{"compound": "NiWO4", "space_group": "P2/c", "method": "a search for hops corrected in HSE06 (with a learned potential, which alone relaxed some or all structures)", "HSE06 diffusion barrier for interstitial copper along the most favourable path [eV]": 0.307}
{"compound": "ZnMnGeO4", "space_group": "R-3", "system": "ion: Cu, by: interstitial, directions: 1", "method": "HSE06 (on a learned potential's structures, which DFT didn't relax again where its forces were small, with any size correction from that potential's own relaxations, and in HSE06's lattice)", "HSE06 diffusion barrier for interstitial copper along the most favourable path [eV]": 0.451}